First-principles data

CaAu5Zn2 in Immm, orthorhombic; r²SCAN; mean Bader basin volume (Ca): 14.4 Å³; mean Bader basin volume (Au): 22.7 Å³; mean Bader basin volume (Zn): 13.2 Å³
C8H10CdClN5O2S2 in P2_1, monoclinic; r2SCAN+rVV10; mean Bader basin volume (Cd): 15.3 Å³; mean Bader basin volume (C): 8.5 Å³; mean Bader basin volume (O): 16.1 Å³; mean Bader basin volume (N): 14.6 Å³; mean Bader basin volume (H): 4.3 Å³; mean Bader basin volume (S): 24.1 Å³
Cu2MnAsO6 in P1, triclinic; r2SCAN+U; mean Bader basin volume (Cu): 9.0 Å³; mean Bader basin volume (Mn): 8.3 Å³; mean Bader basin volume (As): 6.0 Å³; mean Bader basin volume (O): 11.1 Å³
KBiSnI6 in P312, trigonal; r2SCAN+rVV10; mean Bader basin volume (K): 22.9 Å³; mean Bader basin volume (Bi): 24.5 Å³; mean Bader basin volume (Sn): 25.1 Å³; mean Bader basin volume (I): 54.0 Å³
TiMoIr6 in P-6m2, hexagonal; r²SCAN; mean Bader basin volume (Ti): 8.3 Å³; mean Bader basin volume (Mo): 11.5 Å³; mean Bader basin volume (Ir): 15.8 Å³
TaPdPt3 in C2/c, monoclinic; r²SCAN; mean Bader basin volume (Ta): 12.0 Å³; mean Bader basin volume (Pd): 14.5 Å³; mean Bader basin volume (Pt): 16.9 Å³
Ti2NbIn in Cmcm, orthorhombic; r²SCAN; mean Bader basin volume (Ti): 12.8 Å³; mean Bader basin volume (Nb): 21.9 Å³; mean Bader basin volume (In): 24.9 Å³
Cs3MoCl6 in P-31c, trigonal; r2SCAN+U+rVV10; mean Bader basin volume (Cs): 38.8 Å³; mean Bader basin volume (Mo): 14.2 Å³; mean Bader basin volume (Cl): 34.1 Å³